Simulation summary

r²SCAN shifted to the HSE06 gap predicts that Cs3B6H12Se4Br [P63mc] has a refractive index perpendicular to the c axis at 589 nm of 1.85 and a refractive index n in the crystallographic c direction at λ = 589 nm of 1.86.
r²SCAN shifted to the HSE06 gap gives Ca2Pb [Pnma] a real part of the refractive index for E ∥ a at 589 nm of 3.76, an index of refraction for b-polarized light (589 nm) of 3.63 and a refractive index n in the crystallographic c direction at λ = 589 nm of 4.73.
r²SCAN+U shifted to the HSE06 gap predicts that UPO$_4$F [#62] has a real part of the refractive index for E ∥ a at 589 nm of 1.76, an index of refraction for b-polarized light (589 nm) of 1.76 and a refractive index n in the crystallographic c direction at λ = 589 nm of 1.80.
r²SCAN+rVV10 shifted to the HSE06 gap predicts that C$_4$H$_{10}$N$_{14}$O$_3$ [#2] has a principal refractive index at 589 nm (21° from a) of 1.59, a refractive index for 589 nm light polarised at an angle of 28° to the b-axis of 1.92 and a n at 589 nm along the indicatrix axis 36° from the crystallographic c axis of 1.98.
r²SCAN+rVV10 shifted to the HSE06 gap gives C$_5$H$_6$N$_{10}$O [#2] a refractive index for 589 nm light polarised at an angle of 42° to the b-axis of 1.54, a refractive index at 589 nm nearly normal to the bc plane of 1.98 and a n at 589 nm along the indicatrix axis 24° from the crystallographic c axis of 2.18.
r²SCAN shifted to the HSE06 gap gives BaTmNpO6 [P-31c] a refractive index perpendicular to the c axis at 589 nm of 2.07 and a refractive index n in the crystallographic c direction at λ = 589 nm of 1.94.
r²SCAN+rVV10 shifted to the HSE06 gap predicts that ordered K$_{0.5}$Na$_{2.5}$P [#71] has a real part of the refractive index for E ∥ a at 589 nm of 2.71, an index of refraction for b-polarized light (589 nm) of 2.64 and a refractive index n in the crystallographic c direction at λ = 589 nm of 2.92.
r²SCAN shifted to the HSE06 gap gives Tl$_4$Cs$_2$O$_7$ [#162] a refractive index perpendicular to the c axis at 589 nm of 2.53 and a refractive index n in the crystallographic c direction at λ = 589 nm of 2.39.
r²SCAN shifted to the HSE06 gap gives IrK$_2$O$_4$ [#12] a principal refractive index at 589 nm (13° from a) of 1.89, a refractive index for 589 nm light polarised at an angle of 4° to the b-axis of 2.34 and a n at 589 nm along the indicatrix axis 15° from the crystallographic c axis of 2.67.
r²SCAN+U shifted to the HSE06 gap predicts that PaGeV$_2$O$_8$ [#35] has a real part of the refractive index for E ∥ a at 589 nm of 2.40, an index of refraction for b-polarized light (589 nm) of 2.34 and a refractive index n in the crystallographic c direction at λ = 589 nm of 2.43.
r²SCAN+rVV10 shifted to the HSE06 gap gives VAgBr$_6$ [#148] a refractive index perpendicular to the c axis at 589 nm of 1.76 and a refractive index n in the crystallographic c direction at λ = 589 nm of 1.18.
r²SCAN+rVV10 shifted to the HSE06 gap predicts that trigonal GeSb$_4$Te$_7$ has a refractive index perpendicular to the c axis at 589 nm of 4.61 and a refractive index n in the crystallographic c direction at λ = 589 nm of 5.71.